With r²SCAN, we obtain for Th3NiAs6 (space group P4/nmm) a crystallographic density D$_x$ of 8.94 g/cm³, a formation energy ΔE$_{cp}$ relative to the most competing phases of 55 meV per atom, a cohesive energy of 5.09 eV per atom and a density of states at the Fermi level of 0.43 per eV per atom.